Computed values

r²SCAN+U run on K2AgNiF6 (space group P4/mbm) finished: cell volume V = 286.6 Å³, number of formula units Z = 2
HSE12 run on Ba2SrY3Ag3Ga3 (space group Imm2) finished: cell volume V = 668.2 Å³, number of atoms in the cell = 24
r2SCAN run on NbV2Mn4Ga (space group I4/mmm) finished: cell volume V (16 atoms) = 222.6 Å³
r2SCAN run on TlSnSbSe3 (space group P63) finished: cell volume V (12 atoms) = 384.4 Å³, volume per atom = 32.03 Å³
PBEsol run on Sc3WZn2 (space group P4/mmm) finished: cell volume V = 108.0 Å³, number of formula units Z = 1
PET-OMAD-S (machine-learned potential) run on hafnium titanate (HfTiO4) (space group I41/amd) finished: cell volume V (24 atoms) = 287.4 Å³
optB88-vdW run on wurtzite SiGe (space group P63mc) finished: cell volume V = 88.66 Å³, number of formula units Z = 2
r2SCAN run on TiTa5AuGe (space group Pmm2) finished: cell volume V = 137.6 Å³, number of formula units Z = 1
PBE run on 2H-silicon finished: cell volume V = 82.01 Å³, number of atoms in the cell = 4
r²SCAN+U run on Ga4V2O9 (space group P-3c1) finished: cell volume V (30 atoms) = 295.8 Å³
r2SCAN run on CaAg4Ga2 (space group P42/mnm) finished: cell volume V = 271.0 Å³, number of atoms in the cell = 14, volume per atom = 19.36 Å³
PBEsol run on GaAl2Sb3 (space group P3m1) finished: cell volume V (12 atoms) = 346.8 Å³, volume per atom = 28.90 Å³
r²SCAN+rVV10 run on Ag2HgSiSe2S2 (space group C2) finished: cell volume V = 373.1 Å³, number of atoms in the cell = 16
HSE06+D3 run on zinc selenide (ZnSe) finished: cell volume V (Z = 4) = 177.7 Å³, volume per atom = 22.21 Å³
r2SCAN run on ScHfNiPt (space group F-43m) finished: cell volume V = 271.0 Å³, number of atoms in the cell = 16
MACE-MPA-0 (machine-learned potential) run on BaSr2MgAs2O (space group I4mm) finished: cell volume V = 380.4 Å³, number of formula units Z = 2
r2SCAN run on Cu4Au3Al (space group Immm) finished: cell volume V = 225.4 Å³, number of formula units Z = 2, volume per atom = 14.09 Å³
r²SCAN+rVV10 run on In4W6N9 (space group P-6m2) finished: cell volume V = 236.2 Å³, number of formula units Z = 1
MACE-MPA-0 (machine-learned potential) run on CoNi3Ge2Si2 (space group Pm) finished: cell volume V = 101.8 Å³, number of formula units Z = 1
PBE run on HfMoGe2 (space group Immm) finished: cell volume V = 138.4 Å³, number of atoms in the cell = 8
optB86b-vdW run on LuAg2 (space group I4/mmm) finished: cell volume V (6 atoms) = 119.6 Å³
PET-OMAD-S (machine-learned potential) run on HfSi5N8 (space group Pm) finished: cell volume V (Z = 1) = 160.2 Å³
SevenNet-l3i5 (machine-learned potential) run on Zn4STe3 (space group Pmm2) finished: cell volume V (8 atoms) = 216.5 Å³
PET-OMat-S (machine-learned potential) run on Hf3SnS8 (space group P-4m2) finished: cell volume V (Z = 1) = 254.8 Å³, volume per atom = 21.23 Å³